First-principles data

Pd7AuGa2 (I4/mmm, no. 139) / r2SCAN / CIELAB lightness L*: 79 / redness (a*): 0.00 / CIE b*: 4 / C* (CIELAB color): 4
MgCdZn3O5 (R3m, no. 160) / PBEsol / min. optical phonon freq. at Γ (imag. as negative): 36.57 cm⁻¹ / κ_ph(300 K) perpendicular to the c axis: 17.64 W m⁻¹ K⁻¹ / average lattice thermal conductivity of the isotopically pure crystal at 300 K: 14.48 W m⁻¹ K⁻¹
Mg0.524Y0.476NiSb (F-43m, no. 216), random-alloy phase / r2SCAN / ΔH_mix: 45.5 meV/atom / Ω (regular solution model): 0.547 eV per shared site / crystal density: 6.55 g/cm^3 / (V − V_Vegard)/V_Vegard: 1.4 %
Ti4Te5S (C2/m, no. 12) / r2SCAN / Ti 3d orbital occupancy per atom: 3.0 / centroid of the occupied Ti 3d PDOS (E_F = 0): -2.21 eV / Te 5s orbital occupancy per atom: 1.8 / centroid of the occupied Te 5s PDOS (E_F = 0): -11.32 eV / Te 5p orbital occupancy per atom: 4.4 / centroid of the occupied Te 5p PDOS (E_F = 0): -2.93 eV
CsKSrI4 (I4mm) / r²SCAN+rVV10 shifted to the HSE06 gap / long-wavelength refractive index: 1.74 / electronic contribution to the dielectric constant: 3.03 / optical constant n at 589 nm: 1.78 / double refraction at long wavelengths: 0.012 / birefringence at a wavelength of 589 nm: 0.013 / Abbe number: 24
KInAs2O7 (P-1, no. 2) / r2SCAN / average net Bader charge per K atom: 0.90 e / average net Bader charge per In atom: 2.09 e / average net Bader charge per As atom: 2.83 e / average net Bader charge per O atom: -1.24 e
Cs3Re2OF10 (I4/mmm) / r2SCAN / net magnetic moment μ: 0.0 μB per atom
film of TaTe4 (100) on MoP (10-10) / r²SCAN+rVV10 / interfacial work of separation: 0.54 J m⁻² / smallest cross-interface atomic separation: 2.68 Å / contact potential difference Φ(TaTe4) − Φ(MoP): -0.60 eV